PBEsol, at the ground state's structure run on C-type Gd2O3, site: Gd1 finished: estimated EC − E_5d(Ce³⁺) = 0.38 eV